{"formula": "Li3Sn2", "sg": "P21/m", "xc": "r²SCAN", "absorption cross section per unit volume of a small sphere in water from 400 to 700 nm [μm²/μm³]": 18, "absorption cross section per unit volume of a small sphere in water from 700 to 1350 nm [μm²/μm³]": 4.7}
{"formula": "LaMg₂PtGa", "sg": "I4mm", "xc": "r²SCAN", "absorption cross section per unit volume of a small sphere in water from 400 to 700 nm [μm²/μm³]": 24, "absorption cross section per unit volume of a small sphere in water from 700 to 1350 nm [μm²/μm³]": 5.2}
{"formula": "Ta₅W₅Mo₂", "sg": "C2/m", "xc": "r²SCAN", "absorption cross section per unit volume of a small sphere in water from 400 to 700 nm [μm²/μm³]": 12, "absorption cross section per unit volume of a small sphere in water from 700 to 1350 nm [μm²/μm³]": 4.4}
{"formula": "Ti₃Mo₂Ir", "sg": "Cmmm", "xc": "r²SCAN", "absorption cross section per unit volume of a small sphere in water from 400 to 700 nm [μm²/μm³]": 11, "absorption cross section per unit volume of a small sphere in water from 700 to 1350 nm [μm²/μm³]": 4.8}
{"formula": "Ag₉Au₂Sb", "sg": "P4/mmm", "xc": "r²SCAN", "absorption cross section per unit volume of a small sphere in water from 400 to 700 nm [μm²/μm³]": 27, "absorption cross section per unit volume of a small sphere in water from 700 to 1350 nm [μm²/μm³]": 1.8}
{"formula": "LaIn₃Bi₂", "sg": "C2/c", "xc": "r2SCAN+rVV10", "absorption cross section per unit volume of a small sphere in water from 400 to 700 nm [μm²/μm³]": 12, "absorption cross section per unit volume of a small sphere in water from 700 to 1350 nm [μm²/μm³]": 3.0}
{"formula": "La₃PtIn₃Ge₂", "sg": "P6̄2m", "xc": "r²SCAN", "absorption cross section per unit volume of a small sphere in water from 400 to 700 nm [μm²/μm³]": 12, "absorption cross section per unit volume of a small sphere in water from 700 to 1350 nm [μm²/μm³]": 3.8}
{"formula": "Zr₂AlGe₃", "sg": "Amm2", "xc": "r²SCAN", "absorption cross section per unit volume of a small sphere in water from 400 to 700 nm [μm²/μm³]": 9.4, "absorption cross section per unit volume of a small sphere in water from 700 to 1350 nm [μm²/μm³]": 4.7}
{"formula": "Y₂Pd₉Sn", "sg": "P4/mmm", "xc": "r²SCAN", "absorption cross section per unit volume of a small sphere in water from 400 to 700 nm [μm²/μm³]": 12, "absorption cross section per unit volume of a small sphere in water from 700 to 1350 nm [μm²/μm³]": 4.7}
{"formula": "Ba₂LaAl₂As₄", "sg": "C2/m", "xc": "r2SCAN+rVV10", "absorption cross section per unit volume of a small sphere in water from 400 to 700 nm [μm²/μm³]": 7.2, "absorption cross section per unit volume of a small sphere in water from 700 to 1350 nm [μm²/μm³]": 7.0}
{"formula": "ScZrFe₂", "sg": "P4/mmm", "xc": "r²SCAN", "absorption cross section per unit volume of a small sphere in water from 400 to 700 nm [μm²/μm³]": 15, "absorption cross section per unit volume of a small sphere in water from 700 to 1350 nm [μm²/μm³]": 7.9}
{"formula": "Ca2MgIn5", "sg": "I4/mmm", "xc": "r²SCAN", "absorption cross section per unit volume of a small sphere in water from 400 to 700 nm [μm²/μm³]": 12, "absorption cross section per unit volume of a small sphere in water from 700 to 1350 nm [μm²/μm³]": 2.1}